{"formula": "Si₂Se₃S", "sg": "Cm", "xc": "r2SCAN and r2SCAN+rVV10", "remark": "signs depend on the cell's orientation", "ionic Pockels tensor component r11^ion [pm/V]": 0.01, "ionic Pockels tensor component r51^ion [pm/V]": -0.12, "ionic Pockels tensor component r53^ion [pm/V]": -0.08, "ionic Pockels tensor component r13^ion [pm/V]": -0.06, "ionic Pockels tensor component r62^ion [pm/V]": 0.03, "ionic Pockels tensor component r42^ion [pm/V]": -0.04}
{"formula": "Al₂SbP", "sg": "P4̄m2", "xc": "r2SCAN and r2SCAN+rVV10", "remark": "signs depend on the cell's orientation", "ionic Pockels tensor component r13^ion [pm/V]": 0.51, "ionic Pockels tensor component r51^ion [pm/V]": 0.63}
{"formula": "AlPO₄", "sg": "P2₁", "xc": "r²SCAN", "remark": "signs depend on the cell's orientation", "ionic Pockels tensor component r61^ion [pm/V]": -0.06, "ionic Pockels tensor component r12^ion [pm/V]": 0.01, "ionic Pockels tensor component r52^ion [pm/V]": 0.11, "ionic Pockels tensor component r63^ion [pm/V]": 0.02}
{"formula": "LaInGeS4", "sg": "P21", "xc": "r2SCAN and r2SCAN+rVV10", "remark": "signs depend on the cell's orientation", "ionic Pockels tensor component r32^ion [pm/V]": -2.47, "ionic Pockels tensor component r22^ion [pm/V]": 1.95, "ionic Pockels tensor component r12^ion [pm/V]": -0.98, "ionic Pockels tensor component r61^ion [pm/V]": 2.06, "ionic Pockels tensor component r52^ion [pm/V]": 0.32, "ionic Pockels tensor component r43^ion [pm/V]": 1.43}
{"formula": "Cs3(NH3)4F3", "sg": "I-43d", "xc": "r²SCAN", "remark": "signs depend on the cell's orientation", "ionic Pockels tensor component r41^ion [pm/V]": -0.27}
{"formula": "BaSe₂S", "sg": "P4̄2₁m", "xc": "r2SCAN and r2SCAN+rVV10", "remark": "signs depend on the cell's orientation", "ionic Pockels tensor component r41^ion [pm/V]": 0.56, "ionic Pockels tensor component r63^ion [pm/V]": 0.07}
{"formula": "MgGa₂SiAs₄", "sg": "I4̄2m", "xc": "r²SCAN", "remark": "signs depend on the cell's orientation", "ionic Pockels tensor component r63^ion [pm/V]": -0.74, "ionic Pockels tensor component r41^ion [pm/V]": -0.83}
{"formula": "CuGaGeS₄", "sg": "I4̄", "xc": "r²SCAN", "remark": "signs depend on the cell's orientation", "ionic Pockels tensor component r41^ion [pm/V]": -0.73, "ionic Pockels tensor component r63^ion [pm/V]": -0.81, "ionic Pockels tensor component r13^ion [pm/V]": 0.01, "ionic Pockels tensor component r51^ion [pm/V]": 0.19}
{"formula": "gamma-MnP₄", "xc": "r²SCAN", "remark": "signs depend on the cell's orientation", "ionic Pockels tensor component r33^ion [pm/V]": -0.27, "ionic Pockels tensor component r31^ion [pm/V]": -0.10, "ionic Pockels tensor component r53^ion [pm/V]": -0.07, "ionic Pockels tensor component r11^ion [pm/V]": -0.10, "ionic Pockels tensor component r23^ion [pm/V]": -0.18, "ionic Pockels tensor component r42^ion [pm/V]": -0.12}
{"formula": "CuAuAl2O4", "sg": "P-6m2", "xc": "r²SCAN", "remark": "signs depend on the cell's orientation", "ionic Pockels tensor component r22^ion [pm/V]": -0.01}
{"formula": "MgCdSeS", "sg": "R3m", "xc": "r2SCAN and r2SCAN+rVV10", "remark": "signs depend on the cell's orientation", "ionic Pockels tensor component r33^ion [pm/V]": -0.28, "ionic Pockels tensor component r22^ion [pm/V]": -0.39, "ionic Pockels tensor component r13^ion [pm/V]": -0.46, "ionic Pockels tensor component r51^ion [pm/V]": -0.27}
{"formula": "ScSbO₃", "sg": "R3m", "xc": "r²SCAN", "remark": "signs depend on the cell's orientation", "ionic Pockels tensor component r33^ion [pm/V]": -4.67, "ionic Pockels tensor component r22^ion [pm/V]": -2.39, "ionic Pockels tensor component r51^ion [pm/V]": -1.16, "ionic Pockels tensor component r13^ion [pm/V]": -1.17}
{"formula": "β-LiGaO₂", "xc": "r²SCAN", "remark": "signs depend on the cell's orientation", "ionic Pockels tensor component r33^ion [pm/V]": -1.20, "ionic Pockels tensor component r23^ion [pm/V]": 0.45, "ionic Pockels tensor component r42^ion [pm/V]": 0.42, "ionic Pockels tensor component r13^ion [pm/V]": 0.49, "ionic Pockels tensor component r51^ion [pm/V]": 0.34}
{"formula": "RhSbO4", "sg": "I41md", "xc": "r²SCAN", "remark": "signs depend on the cell's orientation", "ionic Pockels tensor component r33^ion [pm/V]": 0.72, "ionic Pockels tensor component r13^ion [pm/V]": -0.36, "ionic Pockels tensor component r51^ion [pm/V]": 0.14}
{"formula": "BaAg₂SiSe₃S", "sg": "P1", "xc": "r2SCAN and r2SCAN+rVV10", "remark": "signs depend on the cell's orientation", "ionic Pockels tensor component r43^ion [pm/V]": 2.49, "ionic Pockels tensor component r11^ion [pm/V]": -1.39, "ionic Pockels tensor component r22^ion [pm/V]": -1.16, "ionic Pockels tensor component r32^ion [pm/V]": 1.23, "ionic Pockels tensor component r53^ion [pm/V]": 1.47, "ionic Pockels tensor component r21^ion [pm/V]": 1.24}
{"formula": "CdZnSe₂", "sg": "P4̄m2", "xc": "r2SCAN and r2SCAN+rVV10", "remark": "signs depend on the cell's orientation", "ionic Pockels tensor component r51^ion [pm/V]": 0.72, "ionic Pockels tensor component r13^ion [pm/V]": 0.31}
{"formula": "PtAsP", "sg": "P2₁3", "xc": "r²SCAN", "remark": "signs depend on the cell's orientation", "ionic Pockels tensor component r41^ion [pm/V]": 0.01}
{"formula": "Cu₆ZrWS₈", "sg": "F4̄3m", "xc": "r²SCAN", "remark": "signs depend on the cell's orientation", "ionic Pockels tensor component r41^ion [pm/V]": 0.41}
{"formula": "InGaS₃", "sg": "Cmc2₁", "xc": "r2SCAN and r2SCAN+rVV10", "remark": "signs depend on the cell's orientation", "ionic Pockels tensor component r23^ion [pm/V]": -2.07, "ionic Pockels tensor component r33^ion [pm/V]": 0.37, "ionic Pockels tensor component r13^ion [pm/V]": -0.27, "ionic Pockels tensor component r42^ion [pm/V]": 0.04, "ionic Pockels tensor component r51^ion [pm/V]": 0.82}
{"formula": "YSnF₇", "sg": "P2₁", "xc": "r²SCAN", "remark": "signs depend on the cell's orientation", "ionic Pockels tensor component r32^ion [pm/V]": 0.60, "ionic Pockels tensor component r22^ion [pm/V]": 0.48, "ionic Pockels tensor component r43^ion [pm/V]": 0.17, "ionic Pockels tensor component r52^ion [pm/V]": 0.19, "ionic Pockels tensor component r12^ion [pm/V]": 0.21, "ionic Pockels tensor component r61^ion [pm/V]": 0.07}
{"formula": "Bi₁₄O₁₆(SeO₄)₅", "sg": "C2", "xc": "r²SCAN", "remark": "signs depend on the cell's orientation", "ionic Pockels tensor component r32^ion [pm/V]": 1.42, "ionic Pockels tensor component r43^ion [pm/V]": 0.85, "ionic Pockels tensor component r22^ion [pm/V]": 0.56, "ionic Pockels tensor component r41^ion [pm/V]": 0.61, "ionic Pockels tensor component r52^ion [pm/V]": 0.38, "ionic Pockels tensor component r61^ion [pm/V]": -0.39}
{"formula": "Ca₂MgBiSb", "sg": "Cmc2₁", "xc": "r2SCAN and r2SCAN+rVV10", "remark": "signs depend on the cell's orientation", "ionic Pockels tensor component r23^ion [pm/V]": 2.21, "ionic Pockels tensor component r33^ion [pm/V]": 2.49, "ionic Pockels tensor component r13^ion [pm/V]": 2.05, "ionic Pockels tensor component r51^ion [pm/V]": -0.34, "ionic Pockels tensor component r42^ion [pm/V]": 0.21}
{"formula": "BaSc₂O(BO₃)₂", "sg": "R32", "xc": "r²SCAN", "remark": "signs depend on the cell's orientation", "ionic Pockels tensor component r11^ion [pm/V]": -1.15, "ionic Pockels tensor component r41^ion [pm/V]": -0.03}
{"formula": "SrLaTa₂O₃N₃", "sg": "P1", "xc": "r²SCAN", "remark": "signs depend on the cell's orientation", "ionic Pockels tensor component r33^ion [pm/V]": 41.1, "ionic Pockels tensor component r31^ion [pm/V]": -26.2, "ionic Pockels tensor component r42^ion [pm/V]": 17.6, "ionic Pockels tensor component r23^ion [pm/V]": 15.6, "ionic Pockels tensor component r51^ion [pm/V]": 14.1, "ionic Pockels tensor component r13^ion [pm/V]": 11.4}
{"formula": "AgZn₂GaTe₄", "sg": "I4̄2m", "xc": "r2SCAN and r2SCAN+rVV10", "remark": "signs depend on the cell's orientation", "ionic Pockels tensor component r41^ion [pm/V]": 0.20, "ionic Pockels tensor component r63^ion [pm/V]": 0.09}
{"formula": "CuAlTeS", "sg": "Cc", "xc": "r²SCAN", "remark": "signs depend on the cell's orientation", "ionic Pockels tensor component r53^ion [pm/V]": 0.40, "ionic Pockels tensor component r42^ion [pm/V]": -0.56, "ionic Pockels tensor component r51^ion [pm/V]": 0.56, "ionic Pockels tensor component r31^ion [pm/V]": -0.20}
{"formula": "Na₄MgGe₂Se₆", "sg": "C2", "xc": "r²SCAN", "remark": "signs depend on the cell's orientation", "ionic Pockels tensor component r22^ion [pm/V]": 0.07, "ionic Pockels tensor component r32^ion [pm/V]": 0.05, "ionic Pockels tensor component r52^ion [pm/V]": -0.28, "ionic Pockels tensor component r61^ion [pm/V]": -0.54, "ionic Pockels tensor component r41^ion [pm/V]": 0.37, "ionic Pockels tensor component r43^ion [pm/V]": -0.21}